monoclinic Cs2Hg3I8 (space group #8), using the r2SCAN-rVV10 relaxed structure | G0W0 from r2SCAN, plus r2SCAN's shift by spin-orbit coupling | calculated smallest valence-to-conduction band separation at the same k-point 3.04 eV
triclinic MgNb4O10 (space group #1) | hybrid DFT (HSE06) | calculated smallest valence-to-conduction band separation at the same k-point 1.33 eV | bandgap calculated with spin–orbit coupling (SOC) 1.26 eV